Simulation summary

With DFT-PBEsol, we obtain for {Lu12}[Al7Sc1](Ga8Al4)O48:Ce a unit-cell parameter of the host of 11.969 Å.